Computed values

According to r²SCAN, MgPt5Se in P4/mmm has a unit cell volume of 113.5 Å³ and a number of atoms in the cell of 7.

According to r²SCAN, cubic strontium stannate in Pm-3m has a unit cell volume of 67.26 Å³ and a number of atoms in the cell of 5.

At the r²SCAN level, Ta6AlC6O2 in P-4m2 shows a unit cell volume of 167.8 Å³ and a number of formula units Z of 1.

According to LAK, monoclinic TaCl3 (tantalum trichloride) in C2/m has a unit cell volume (16 atoms) of 384.8 Å³.

According to r²SCAN, monoclinic BaPoO3 in P21/m has a unit cell volume of 192.5 Å³, a number of formula units Z of 2 and a volume per atom of 19.25 Å³.

According to LDA, ScGaN2 in R-3m has a unit cell volume (hexagonal axes) of 120.8 Å³ and a number of atoms in the cell of 12.

At the r²SCAN level, trigonal Be2Br3F in P-31m shows a unit cell volume (12 atoms) of 289.2 Å³.

At the HSE06+D3 level, orthorhombic ordered CdI0.5Br1.5 in Pmn21 shows a unit cell volume (12 atoms) of 357.7 Å³ and a volume per atom of 29.81 Å³.

At the PET-OMat-S (machine-learned potential) level, LiCa2Ag3 in P-3m1 shows a unit cell volume of 141.3 Å³, a number of formula units Z of 1 and a volume per atom of 23.55 Å³.

At the PBEsol level, bcc vanadium shows a unit cell volume (2 atoms) of 25.95 Å³ and a volume per atom of 12.98 Å³.

At the PET-OMAD-S (machine-learned potential) level, rhombohedral Nb3W3Al2 in R32 shows a unit cell volume (hexagonal axes, Z = 3) of 385.2 Å³.

According to vdW-DF3-opt2, monoclinic V9MoW in Cm has a unit cell volume of 298.3 Å³ and a number of formula units Z of 2.

According to rVV10, monoclinic CaPb2Br2Cl4 in Cm has a unit cell volume of 561.8 Å³ and a number of formula units Z of 2.

According to SevenNet-l3i5+D3(BJ) (machine-learned potential), hexagonal ordered GaSe0.5S0.5 in P63mc has a unit cell volume of 184.7 Å³, a number of atoms in the cell of 8 and a volume per atom of 23.09 Å³.

According to r2SCAN+rVV10, trigonal KHf3Te6 in P-31m has a unit cell volume of 358.9 Å³ and a number of atoms in the cell of 10.

According to r2SCAN+U+rVV10, tetragonal Mn2SnSiO6 in I41/acd has a unit cell volume of 1822 Å³ and a number of atoms in the cell of 160.

According to r²SCAN, Sc4Sn2N in I4/mmm has a unit cell volume (14 atoms) of 286.0 Å³.

According to SevenNet-l3i5 (machine-learned potential), orthorhombic Ag2ZnSiTe4 in Fmm2 has a unit cell volume (32 atoms) of 986.1 Å³.

At the HSE06 level, monoclinic Ca2Sc3Se6 in C2/m shows a unit cell volume of 535.2 Å³ and a number of atoms in the cell of 22.

According to r2SCAN+D3(BJ), tetragonal CuH4WNS4 in I-4 has a unit cell volume of 342.6 Å³ and a number of atoms in the cell of 22.

At the PBE level, monoclinic In10GaGe in C2 shows a unit cell volume (24 atoms) of 630.1 Å³.

According to r²SCAN, orthorhombic MgSc2Se4 (magnesium scandium selenide) in Pmma has a unit cell volume (Z = 2) of 335.7 Å³.

According to r²SCAN, cubic NbCoGe in F-43m has a unit cell volume of 182.3 Å³ and a number of atoms in the cell of 12.

At the SevenNet-0 (machine-learned potential) level, hcp cadmium metal in P63/mmc shows a unit cell volume of 45.94 Å³, a number of atoms in the cell of 2 and a volume per atom of 22.97 Å³.

According to r2SCAN+U, PbV2O7 in C2 has a unit cell volume of 306.2 Å³, a number of atoms in the cell of 20 and a volume per atom of 15.31 Å³.

At the MACE-MPA-0 (machine-learned potential) level, orthorhombic GaInPAs in Pmm2 shows a unit cell volume of 100.5 Å³, a number of formula units Z of 1 and a volume per atom of 25.14 Å³.

According to HSE06, AgIn2SbTe2 in Cm has a unit cell volume of 415.9 Å³ and a number of formula units Z of 2.

According to r²SCAN, cubic Cu7O8 in Fm-3m has a unit cell volume (Z = 4) of 729.6 Å³ and a volume per atom of 12.16 Å³.

At the LDA level, orthorhombic VWSi4 in F222 shows a unit cell volume (24 atoms) of 307.7 Å³ and a volume per atom of 12.82 Å³.

At the optB88-vdW level, trigonal WHfSTe3 in P3m1 shows a unit cell volume (Z = 1) of 161.5 Å³.

According to PBE, cubic ordered Si0.125Ge0.875 in P-43m has a unit cell volume (8 atoms) of 187.3 Å³.

According to HSE06, tetragonal LaAuGa6 in P4/mmm has a unit cell volume of 159.0 Å³ and a number of formula units Z of 1.